formula & space group & system & theory & remark & result \\
\hline
orthorhombic C11H6Li2N6O & Ima2 & - & r²SCAN+rVV10 & - & mean Bader basin volume (Li) 3.2 Å³; mean Bader basin volume (C) 10.3 Å³; mean Bader basin volume (O) 17.6 Å³; mean Bader basin volume (N) 22.8 Å³; mean Bader basin volume (H) 6.7 Å³ \\
trigonal KIrSe2 & P-3m1 & - & Hartree-Fock+SOC & - & bulk modulus 59 GPa \\
cubic PdSi2 & Fm-3m & - & HSE12+SOC & - & lowest optical phonon at the zone centre (negative if imaginary) 255.4 cm⁻¹ \\
trigonal TlPmCdCl6 & P-31c & - & r²SCAN+rVV10 & - & mean electron effective mass 0.85 m_e \\
orthorhombic PrPd2Ga & Pnma & - & DFT-r2SCAN & - & elastic constant (C11) 129 GPa; elastic constant (C12) 99.3 GPa; elastic constant (C13) 84.6 GPa; elastic constant (C22) 177 GPa; elastic constant (C23) 80.3 GPa; elastic constant (C33) 139 GPa \\
La2In5Ge & Pbam & - & DFT-r2SCAN & - & states at the Fermi level 0.42 per eV per atom \\
ScNb2Ga2 & P4/mbm & - & DFT-r2SCAN & - & interband ε2 (0.5 eV) 48; interband ε2 (0.75 eV) 31; interband ε2 (1 eV) 27; interband ε2 (1.25 eV) 21; interband ε2 (1.5 eV) 22; interband ε2 (2 eV) 15 \\
amorphous Zr87Ti13 oxide & - & - & r²SCAN+rVV10 & a learned potential made the glass & harmonic heat capacity (500 K) 0.568 J/(g K); harmonic heat capacity (600 K) 0.587 J/(g K) \\
tetragonal BaRh2GeAs & I4mm & ε_biax = +3% in the (001) plane & r²SCAN+SOC & - & volume 22 Å³/atom \\
B1 zirconium carbide & - & - & DFT-r2SCAN & - & unscreened plasma energy of free electrons 3.25 eV; lowest plasmon 15.93 eV; sunlight absorbed by an opaque piece 52 %; daylight through a 10 nm film 32 %; mean interband ε2 from 800 to 2500 nm 25 \\
orthorhombic Ge2TiSiO8 & Pmmm & - & AM05 & - & calculated band gap 1.3 eV \\
orthorhombic Dy3SiS2(1 0 3) surface & Immm & - & DFT-r2SCAN & on (103), with the saddle 0.02 eV below the gas & barrier to splitting gaseous NH3 in r2SCAN 0.00 eV \\